Calculations on LaTeCl (space group #129) with r2SCAN+rVV10 yield a ⟨ħω_LO⟩ of 23 meV and a static dielectric constant ε$_{0}$ in the Fröhlich polaron model of 16.5.
Calculations on LiGeBr$_{3}$ (space group #161) with r2SCAN+rVV10 yield a ⟨ħω_LO⟩ of 28 meV and a static dielectric constant ε$_{0}$ in the Fröhlich polaron model of 10.1.